Calculated properties

| crystal | space group | system | theory | mean relative phonon linewidth at 300 K (BTE, r2SCAN) [%] |
|---|---|---|---|---|
| Ag4TeSe5 | I4/m | - | Boltzmann equation in r²SCAN | 18.60 |
| Ag₂GeTe₂Se | #9 | temperature: 300 | Boltzmann equation in r²SCAN | 10.25 |